Calculated properties

When Co incorporated on the Zr sublattice (CoZr) in zirconium disulphide (ZrS2) in No. 166 is calculated with HSE06, the (1+/0) CTL above the VBM is 0.42 eV, the donor ionization energy (1+/0) is 1.22 eV, the acceptor ionization energy (0/1−) is 0.53 eV, the (0/1−) CTL below the CBM is 1.11 eV, the (1−/2−) CTL above the VBM is 0.82 eV and the (1−/2−) CTL below the CBM is 0.81 eV.
When a F–N defect pair (FO–NO) in tetragonal germanium(IV) oxide is calculated with PBE0 (remark: F_O–N_O(+6) may not be converged; F_O–N_O(+4) may not be converged; the host may rearrange around F_O–N_O(+6)), the (6+/4+) CTL above the VBM is 0.43 eV.
When N incorporated on the Sn sublattice (NSn) in Ta2FePtSn2 in No. 122 is calculated with r2SCAN with HSE06 band edges (remark: further charges may be stable), the (1+/1−) CTL above the VBM is 0.52 eV, the (1+/1−) CTL below the CBM is 0.88 eV, the (1−/3−) CTL above the VBM is 0.58 eV and the (1−/3−) CTL below the CBM is 0.83 eV.
We ran DD-RSH-CAM on a missing O atom (VO) in weberite-type La3TaO7 (Wyck. 16h, x/a = 0.12, y/b = 0.32, z/c = 0.53) (remark: By its imaginary polar vibration the perfect crystal would distort at 0 K, and these numbers are for the undistorted form) and found that its (2+/1+) CTL above the VBM is 4.94 eV, its (2+/1+) CTL below the CBM is 1.21 eV, its (1−/2−) CTL above the VBM is 5.89 eV and its (1−/2−) CTL below the CBM is 0.26 eV.
We ran DD-RSH-CAM on a missing N atom (VN) in CdCON2H4Cl2 in No. 2 (remark: further charges may be stable) and found that its (1+/0) CTL above the VBM is 5.89 eV and its donor ionization energy (1+/0) is 1.47 eV.
We ran HSE06 on N incorporated on the Se sublattice (NSe) in ordered Mg0.25Cd0.5Zn0.25Se in No. 82 and found that its (1+/1−) CTL above the VBM is 0.43 eV and its (1+/1−) CTL below the CBM is 1.80 eV.
When an O interstitial (O_{i}) in zircon-type scandium orthoarsenate is calculated with HSE06, the (0/2−) CTL above the VBM is 2.98 eV and the (0/2−) CTL below the CBM is 3.02 eV.
When H at an interstitial site (H_{i}) in NbSe2Cl2 in No. 2 is calculated with DD-RSH-CAM, the (1+/0) CTL above the VBM is 0.83 eV, the donor ionization energy (1+/0) is 1.56 eV, the acceptor ionization energy (0/1−) is 1.11 eV and the (0/1−) CTL below the CBM is 1.28 eV.
We ran HSE06 on La on Hf's site next to Mg on Hf's site in monoclinic HfO2 in P21/c (remark: the host may rearrange around La_Hf–Mg_Hf(-1)) and found that its (1−/3−) CTL above the VBM is 1.88 eV and its (1−/3−) CTL below the CBM is 3.81 eV.
We ran HSE06 on C on Sb's site in CdAl4Sb4S in R3m (site 3a at 0 0 0.74) and found that its acceptor ionization energy (0/1−) is 0.05 eV and its (0/1−) CTL below the CBM is 1.29 eV.
We ran r2SCAN with HSE06 band edges on N incorporated on the O sublattice (NO) in Ag2Ta4O11 in No. 167 (frac. coords [0.03, 0.28, 0.53], Wyckoff symbol 36f) and found that its (3+/2+) CTL above the VBM is 0.27 eV, its (3+/2+) CTL below the CBM is 3.86 eV, its (2+/1+) CTL above the VBM is 0.79 eV, its (2+/1+) CTL below the CBM is 3.34 eV, its (1+/0) CTL above the VBM is 1.33 eV and its donor ionization energy (1+/0) is 2.80 eV.
When a missing O atom (VO) in monoclinic aluminum orthoniobate (4i position, fractional coordinates 0.37, 0, 0.81) is calculated with r2SCAN with HSE06 band edges, the (2+/1+) CTL above the VBM is 3.25 eV and the (2+/1+) CTL below the CBM is 1.42 eV.